DFT results

r2SCAN predicts that Mn4Rh2IrPt (I4/mmm, No. 139) has a total magnetic moment per formula unit of 0.00 μB.
r2SCAN predicts that Sr2Mo3O5 (I4/mmm, No. 139) has a magnetic moment of 0.00 μB per formula unit.
r2SCAN gives BaCaCu (P63/mmc, No. 194) a net magnetic moment of 0.00 μB per formula unit.
r2SCAN predicts that K2Cd(N3)4 (P2, No. 3) has a net magnetic moment of 0.00 μB per formula unit.